Simulation summary

Crystal	Symmetry	Functional	Remark	Result
Cs4LiSiO4	I-4	PBE	-	volume of the unit cell (Z = 2) 932.2 Å³
Au2GeSSe2	Cmc21	HSE06	doubtful: it relaxed to a cell whose proportions differ from the given one's by over 8%	volume of the unit cell (24 atoms) 731.9 Å³
β-Zn2V2O7	No. 12	SevenNet-0 (machine-learned potential)	-	volume of the unit cell 278.4 Å³; number of atoms in the cell 22; volume per atom 12.65 Å³
MgIn2	No. 139	optB86b-vdW	-	volume of the unit cell (Z = 2) 144.6 Å³
WTiCSi	Pmm2	r2SCAN	-	volume of the unit cell 52.91 Å³; number of formula units Z 1; volume per atom 13.23 Å³
FrRb2Ag3Bi2	No. 166	PBEsol	-	volume of the unit cell (hexagonal axes, Z = 3) 833.9 Å³; volume per atom 34.74 Å³
Rb4OsO4	C2/m	r2SCAN	-	volume of the unit cell (Z = 2) 387.4 Å³; volume per atom 21.52 Å³
chalcopyrite CdGeAs2	-	BLYP	-	volume of the unit cell (Z = 4) 448.3 Å³; volume per atom 28.02 Å³
K2B2Se3O10	No. 62	r2SCAN	-	volume of the unit cell (Z = 4) 1064 Å³; volume per atom 15.64 Å³
Y2Rh2In	No. 15	r2SCAN	-	volume of the unit cell 428.0 Å³; number of formula units Z 4
Zr2Nb3N5	No. 166	PBE	-	volume of the unit cell (hexagonal axes, 30 atoms) 339.1 Å³
Cu2GeTeS2	No. 44	r2SCAN+rVV10	-	volume of the unit cell (12 atoms) 246.8 Å³
Ca3CdNb2O9	No. 164	PBEsol	-	volume of the unit cell 205.3 Å³; number of formula units Z 1
YbMg2Sb2	No. 164	rVV10	-	volume of the unit cell 144.7 Å³; number of formula units Z 1
Ni5Pt	No. 65	r2SCAN	-	volume of the unit cell (12 atoms) 137.2 Å³
Ti4VC5	No. 87	PBEsol	-	volume of the unit cell (Z = 2) 192.6 Å³; volume per atom 9.630 Å³
Rh2Cu3	No. 166	r2SCAN+rVV10	-	volume of the unit cell (hexagonal axes, 15 atoms) 186.4 Å³
ordered Ga0.25Al0.75N	No. 215	LAK	-	volume of the unit cell (8 atoms) 86.48 Å³
InAl(BO3)2	R-3	HSEsol	-	volume of the unit cell (hexagonal axes) 267.6 Å³; number of formula units Z 3
GeSi7	P3m1	r2SCAN	-	volume of the unit cell 163.2 Å³; number of formula units Z 1
RbYNb6Cl18	R3	r2SCAN+rVV10	-	volume of the unit cell (hexagonal axes) 1892 Å³; number of formula units Z 3
LiYPtGe	F-43m	PBE	-	volume of the unit cell 301.4 Å³; number of formula units Z 4
fcc Ca	Fm-3m	r2SCAN+rVV10	-	volume of the unit cell 170.6 Å³; number of atoms in the cell 4
Sb2Te3	No. 164	vdW-DF3-opt2	-	volume of the unit cell (Z = 1) 166.2 Å³